Simulation summary

1. MoO(PO4) in Cc: r2SCAN+U and HSE06 maximum longitudinal piezoelectric modulus e 1.92 C/m², maximum longitudinal piezoelectric strain coefficient 19.9 pC/N, maximum shear piezoelectric coefficient d 19.6 pC/N, hydrostatic charge coefficient d_h (absolute value) 10.4 pC/N, longitudinal piezoelectric g constant maximised over direction 168 mV m/N, (k_t²)_max 29.9 %
2. YSc5WO12 in P1, -1% biaxial strain in the (001) plane: DD-r2SCANH calculated smallest direct gap 5.471 eV
3. rhombohedral K2Hg(SeO3)2 in R-3m: r²SCAN m_h (∥ ab) 10 m₀, hole effective mass along the c axis 15 m₀
4. trigonal Se, O at a substitutional site: HSE transition level ε(-/0) measured from the VBM 1.29 eV, transition level ε(-/0) measured down from the CBM 0.28 eV, transition level ε(2-/-) measured from the VBM 1.41 eV, transition level ε(2-/-) measured down from the CBM 0.16 eV